With r²SCAN+rVV10, we obtain for magnesium tin telluride (Mg3SnTe4) (space group P2/c) an average volume of magnesium atoms by Bader partitioning of 7.1 Å³, an average volume of tin atoms by Bader partitioning of 23.9 Å³ and an average volume of tellurium atoms by Bader partitioning of 44.0 Å³.

With r2SCAN, we obtain for yttrium molybdenum boride (YMoB3) (space group P2_1/m) an average volume of yttrium atoms by Bader partitioning of 14.2 Å³, an average volume of molybdenum atoms by Bader partitioning of 14.7 Å³ and an average volume of boron atoms by Bader partitioning of 9.6 Å³.

With r2SCAN, we obtain for the Li-Rh-Ga compound Li3Rh2Ga3 (space group R3m) an average volume of lithium atoms by Bader partitioning of 3.2 Å³, an average volume of rhodium atoms by Bader partitioning of 23.6 Å³ and an average volume of gallium atoms by Bader partitioning of 16.9 Å³.

With r²SCAN+rVV10, we obtain for C11H20AuClN4O (space group P-1) an average volume of nitrogen atoms by Bader partitioning of 10.7 Å³, an average volume of hydrogen atoms by Bader partitioning of 5.9 Å³, an average volume of gold atoms by Bader partitioning of 29.3 Å³, an average volume of carbon atoms by Bader partitioning of 9.5 Å³, an average volume of oxygen atoms by Bader partitioning of 16.8 Å³ and an average volume of chlorine atoms by Bader partitioning of 34.6 Å³.

Calculations on cesium sodium chromium fluoride (Cs2NaCrF6) (space group R-3m) with r²SCAN+U yield an average volume of cesium atoms by Bader partitioning of 32.5 Å³, an average volume of sodium atoms by Bader partitioning of 8.0 Å³, an average volume of chromium atoms by Bader partitioning of 7.4 Å³ and an average volume of fluorine atoms by Bader partitioning of 14.9 Å³.

Calculations on yttrium nickel phosphide (YNi5P3) (space group Cmcm) with r2SCAN yield an average volume of yttrium atoms by Bader partitioning of 15.0 Å³, an average volume of nickel atoms by Bader partitioning of 11.0 Å³ and an average volume of phosphorus atoms by Bader partitioning of 15.3 Å³.

Calculations on C7H9AgF4O4S2 (space group P-1) with r²SCAN+rVV10 yield an average volume of silver atoms by Bader partitioning of 19.9 Å³, an average volume of hydrogen atoms by Bader partitioning of 5.5 Å³, an average volume of carbon atoms by Bader partitioning of 6.9 Å³, an average volume of oxygen atoms by Bader partitioning of 16.0 Å³, an average volume of sulfur atoms by Bader partitioning of 21.5 Å³ and an average volume of fluorine atoms by Bader partitioning of 14.6 Å³.

Calculations on the Y-Fe-Ga compound YFeGa2 (space group Cmmm) with r2SCAN yield an average volume of yttrium atoms by Bader partitioning of 16.5 Å³, an average volume of iron atoms by Bader partitioning of 16.2 Å³ and an average volume of gallium atoms by Bader partitioning of 21.0 Å³.

Calculations on the Li-Pt-Cd compound LiPtCd2 (space group Fm-3m) with r2SCAN yield an average volume of lithium atoms by Bader partitioning of 3.6 Å³, an average volume of platinum atoms by Bader partitioning of 25.1 Å³ and an average volume of cadmium atoms by Bader partitioning of 19.8 Å³.

Calculations on the Sc-Pd-Ga-Sn compound Sc2Pd4GaSn (space group R-3m) with r2SCAN yield an average volume of scandium atoms by Bader partitioning of 10.2 Å³, an average volume of palladium atoms by Bader partitioning of 19.8 Å³, an average volume of gallium atoms by Bader partitioning of 14.5 Å³ and an average volume of tin atoms by Bader partitioning of 19.5 Å³.

With r2SCAN, we obtain for strontium actinium protactinium nitride (Sr2AcPaN4) (space group P2/m) an average volume of strontium atoms by Bader partitioning of 18.3 Å³, an average volume of actinium atoms by Bader partitioning of 22.4 Å³, an average volume of protactinium atoms by Bader partitioning of 17.6 Å³ and an average volume of nitrogen atoms by Bader partitioning of 17.7 Å³.

With r2SCAN, we obtain for the La-Sc-Sn compound La2Sc3Sn4 (space group P2_1/c) an average volume of lanthanum atoms by Bader partitioning of 24.8 Å³, an average volume of scandium atoms by Bader partitioning of 13.6 Å³ and an average volume of tin atoms by Bader partitioning of 38.4 Å³.

With r²SCAN+rVV10, we obtain for BaZnOTe (space group P6_3mc) an average volume of barium atoms by Bader partitioning of 27.0 Å³, an average volume of zinc atoms by Bader partitioning of 15.3 Å³, an average volume of oxygen atoms by Bader partitioning of 18.0 Å³ and an average volume of tellurium atoms by Bader partitioning of 41.3 Å³.

With r2SCAN, we obtain for the Sc-Ru-Al compound ScRuAl (space group Imma) an average volume of scandium atoms by Bader partitioning of 11.4 Å³, an average volume of ruthenium atoms by Bader partitioning of 28.2 Å³ and an average volume of aluminum atoms by Bader partitioning of 10.2 Å³.

Calculations on lanthanum gadolinium gold oxide (La2GdAuO6) (space group P-1) with r2SCAN yield an average volume of lanthanum atoms by Bader partitioning of 18.2 Å³, an average volume of gadolinium atoms by Bader partitioning of 15.2 Å³, an average volume of gold atoms by Bader partitioning of 18.5 Å³ and an average volume of oxygen atoms by Bader partitioning of 14.0 Å³.

Calculations on Cs2UAs2S6 (space group C2/m) with r²SCAN+rVV10 yield an average volume of cesium atoms by Bader partitioning of 38.1 Å³, an average volume of uranium atoms by Bader partitioning of 17.9 Å³, an average volume of arsenic atoms by Bader partitioning of 25.5 Å³ and an average volume of sulfur atoms by Bader partitioning of 33.1 Å³.

Calculations on Y4BiSeS2 (space group P2/m) with r2SCAN yield an average volume of yttrium atoms by Bader partitioning of 16.2 Å³, an average volume of bismuth atoms by Bader partitioning of 40.2 Å³, an average volume of selenium atoms by Bader partitioning of 32.8 Å³ and an average volume of sulfur atoms by Bader partitioning of 28.4 Å³.

With r2SCAN, we obtain for the Sr-Mg-Rh-Sn compound SrMgRhSn2 (space group P4/nmm) an average volume of strontium atoms by Bader partitioning of 20.3 Å³, an average volume of magnesium atoms by Bader partitioning of 8.8 Å³, an average volume of rhodium atoms by Bader partitioning of 24.7 Å³ and an average volume of tin atoms by Bader partitioning of 35.3 Å³.

With r²SCAN+rVV10, we obtain for RbNa2Sn2Cl7 (space group Imm2) an average volume of rubidium atoms by Bader partitioning of 32.4 Å³, an average volume of sodium atoms by Bader partitioning of 9.4 Å³, an average volume of tin atoms by Bader partitioning of 22.1 Å³ and an average volume of chlorine atoms by Bader partitioning of 34.3 Å³.

Calculations on the Sr-Ir-Zn compound SrIr4Zn8 (space group I4/mmm) with r2SCAN yield an average volume of strontium atoms by Bader partitioning of 16.4 Å³, an average volume of iridium atoms by Bader partitioning of 20.7 Å³ and an average volume of zinc atoms by Bader partitioning of 13.5 Å³.

With r2SCAN, we obtain for lanthanum titanium palladium germanide (La2TiPd3Ge4) (space group P-4m2) an average volume of lanthanum atoms by Bader partitioning of 21.9 Å³, an average volume of titanium atoms by Bader partitioning of 12.2 Å³, an average volume of palladium atoms by Bader partitioning of 21.0 Å³ and an average volume of germanium atoms by Bader partitioning of 19.8 Å³.

With r2SCAN, we obtain for CuFeRhS4 (space group P4122) an average volume of copper atoms by Bader partitioning of 13.6 Å³, an average volume of iron atoms by Bader partitioning of 9.1 Å³, an average volume of rhodium atoms by Bader partitioning of 13.7 Å³ and an average volume of sulfur atoms by Bader partitioning of 19.5 Å³.

Calculations on the Ho-Cu-Au compound HoCu4Au (space group F-43m) with r2SCAN yield an average volume of holmium atoms by Bader partitioning of 14.3 Å³, an average volume of copper atoms by Bader partitioning of 12.8 Å³ and an average volume of gold atoms by Bader partitioning of 21.4 Å³.

Calculations on MnSb3(PO4)6 (space group P1) with r²SCAN+U yield an average volume of manganese atoms by Bader partitioning of 7.6 Å³, an average volume of antimony atoms by Bader partitioning of 8.4 Å³, an average volume of phosphorus atoms by Bader partitioning of 2.8 Å³ and an average volume of oxygen atoms by Bader partitioning of 15.7 Å³.

With r²SCAN+rVV10, we obtain for C7H10FN3O3S (space group P-1) an average volume of carbon atoms by Bader partitioning of 9.5 Å³, an average volume of hydrogen atoms by Bader partitioning of 4.2 Å³, an average volume of oxygen atoms by Bader partitioning of 16.7 Å³, an average volume of nitrogen atoms by Bader partitioning of 16.7 Å³, an average volume of sulfur atoms by Bader partitioning of 5.1 Å³ and an average volume of fluorine atoms by Bader partitioning of 17.0 Å³.

With r2SCAN, we obtain for the Rh-Pt compound Rh5Pt (space group P4/mmm) an average volume of rhodium atoms by Bader partitioning of 13.7 Å³ and an average volume of platinum atoms by Bader partitioning of 15.6 Å³.

With r2SCAN, we obtain for palladium gold hydride (Pd6AuH3) (space group P1) an average volume of palladium atoms by Bader partitioning of 15.2 Å³, an average volume of gold atoms by Bader partitioning of 18.2 Å³ and an average volume of hydrogen atoms by Bader partitioning of 2.7 Å³.

Calculations on calcium gallium antimonide (CaGaSb) (space group Pnma) with r²SCAN+rVV10 yield an average volume of calcium atoms by Bader partitioning of 15.5 Å³, an average volume of gallium atoms by Bader partitioning of 27.8 Å³ and an average volume of antimony atoms by Bader partitioning of 39.7 Å³.

Calculations on scandium magnesium oxide (Sc3MgO) (space group Pmmm) with r2SCAN yield an average volume of scandium atoms by Bader partitioning of 17.6 Å³, an average volume of magnesium atoms by Bader partitioning of 26.2 Å³ and an average volume of oxygen atoms by Bader partitioning of 12.4 Å³.

With r2SCAN, we obtain for SrPtGa2Si (space group Imm2) an average volume of strontium atoms by Bader partitioning of 17.8 Å³, an average volume of platinum atoms by Bader partitioning of 25.2 Å³, an average volume of gallium atoms by Bader partitioning of 17.5 Å³ and an average volume of silicon atoms by Bader partitioning of 18.5 Å³.

Calculations on Ba4SbPCl2 (space group P2/m) with r²SCAN+rVV10 yield an average volume of barium atoms by Bader partitioning of 30.5 Å³, an average volume of antimony atoms by Bader partitioning of 55.2 Å³, an average volume of phosphorus atoms by Bader partitioning of 45.3 Å³ and an average volume of chlorine atoms by Bader partitioning of 36.9 Å³.

Calculations on the La-Ni-Cu compound La3Ni8Cu (space group R3m) with r2SCAN yield an average volume of lanthanum atoms by Bader partitioning of 18.9 Å³, an average volume of nickel atoms by Bader partitioning of 13.7 Å³ and an average volume of copper atoms by Bader partitioning of 14.6 Å³.